{"compound": "Al2Pt2RhZnZr3", "space_group": "Amm2", "method": "r2SCAN", "E_above_hull [meV per atom]": 15, "cohesive energy [eV/atom]": 5.71, "N(E_F) [per eV per atom]": 0.59, "Sommerfeld parameter γ from the bare DOS at E_F [mJ/(mol K²)]": 12.42, "ρ_calc [g cm⁻³]": 9.37, "formation energy per atom including spin-orbit coupling [eV/atom]": -0.992}
{"compound": "NaSrFe2Cl8", "space_group": "C2/m", "method": "r²SCAN+U+rVV10", "E_above_hull [meV per atom]": 95, "N(E_F) [per eV per atom]": 0.84, "Sommerfeld parameter γ from the bare DOS at E_F [mJ/(mol K²)]": 23.8, "ρ_calc [g cm⁻³]": 2.56}
{"compound": "CTe2V2", "space_group": "P-3m1", "method": "r²SCAN+rVV10", "E_above_hull [meV per atom]": 150, "cohesive energy [eV/atom]": 4.95, "N(E_F) [per eV per atom]": 0.41, "Sommerfeld parameter γ from the bare DOS at E_F [mJ/(mol K²)]": 4.75, "ρ_calc [g cm⁻³]": 7.04, "formation energy per atom including spin-orbit coupling [eV/atom]": -0.425}
{"compound": "Au2Sr2Zn", "space_group": "Immm", "method": "r2SCAN", "E_above_hull [meV per atom]": 55, "cohesive energy [eV/atom]": 3.03, "N(E_F) [per eV per atom]": 0.35, "Sommerfeld parameter γ from the bare DOS at E_F [mJ/(mol K²)]": 4.20, "ρ_calc [g cm⁻³]": 8.04, "formation energy per atom including spin-orbit coupling [eV/atom]": -0.647}